Task: estimate the r²SCAN with HSE06 band edges result for the interface between Ga and AlN (000-1) (remark: this method failed its lab check).
Answer: n-SBH 2.53 eV and p-SBH 3.07 eV

Q: What does HSE06 give for O13Rb2Ti6 (No. 12)?
A: The computed VBM–CBM gap is 4.36 eV.

Task: estimate the HSE06 result for BiMgO3 (No. 148).
Answer: cell volume per atom 13.3 A^3/atom

Task: estimate the r²SCAN+rVV10 result for ZrAsTe (Immm).
Answer: G-modulus 47 GPa and elastic modulus (E) 116 GPa

Q: What does MACE-MPA-0 (machine-learned potential) give for MgO6Sc2Sn (No. 164) (remark: doubtful: it relaxed to a cell whose proportions differ from the given one's by over 8%)?
A: The formation energy is -2.75 eV atom⁻¹.

Q: What does r2SCAN give for BaIrP2Ru (No. 119)?
A: The absorption cross section per particle volume (C_abs/V) for a small sphere immersed in water, 400 to 700 nm is 15 μm²/μm³ and the absorption cross section per particle volume (C_abs/V) for a small sphere immersed in water, 700 to 1350 nm is 4.9 μm²/μm³.

Q: What does r2SCAN give for Cu2KO4Y (No. 123) (at 600 K)?
A: The median mean free path Λ of thermal energy carriers is 7.9 nm, the median group velocity v_g of the heat carriers is 3.6 km/s and the median relaxation time τ of the heat carriers is 2.5 ps.

Q: What does r²SCANh give for Mg2O8Pt3 (No. 186)?
A: The formation energy is -1.34 eV atom⁻¹.

Q: What does r2SCAN give for AlPtYb (No. 62)?
A: The electronic density of states N(E_F) with SO coupling is 1.82 per eV per atom.

Task: estimate the r²SCAN + SOC result for holes in NdS2Tl (No. 166).
Answer: absolute Seebeck coefficient S(T = 300 K) at doping level N = 1e+18 cm⁻³ 365 μV/K, absolute Seebeck coefficient S(T = 300 K) at doping level N = 1e+19 cm⁻³ 179 μV/K and absolute Seebeck coefficient S(T = 300 K) at doping level N = 1e+20 cm⁻³ 55 μV/K

Task: estimate the r2SCAN result for O6SbScSr2 (No. 87).
Answer: m* of holes parallel to the (001) plane 3.0 m₀ and hole mass parallel to the c-axis 1.2 m₀

Task: estimate the HSE06 result for As3AuCu4Sr2 (No. 115).
Answer: computed band gap including spin-orbit coupling 0.00 eV